## ZnSiPAs in R3m
SevenNet-l3i5 (machine-learned potential) results
cell volume (hexagonal axes): 255.7 Å³
number of formula units Z: 3